Simulation summary

compound & symmetry & theory & calculated band gap [eV] \\
\hline
AcNiOsO6 & P312 & DFT-HSE06 & 1.29 \\